Within r2SCAN, Cd₂ZnTe₂Se (Cmc2₁) is found to have a bulk modulus of 47 GPa.
Within r2SCAN, Ti6Rh2Al (C2/m) is found to have a bulk modulus of 139 GPa.
Ba₇Cu₂₄ZnO₃₂ (P1) was studied in r2SCAN+U, where its bulk modulus equals 79 GPa.
NiGaV₃Se₈ (R3m) was studied in r2SCAN, where its bulk modulus equals 59 GPa.